Calculated properties

## AlN, gallium-germanium pair (Ga_Al–Ge_Al)
PBE0 results
binding energy of the complex (positive means attraction) for Ga_Al[0] + Ge_Al[+1] → (Ga_Al–Ge_Al)[+1]: 0.02 eV
binding energy of the complex (positive means attraction) for Ga_Al[0] + Ge_Al[−1] → (Ga_Al–Ge_Al)[−1]: 0.02 eV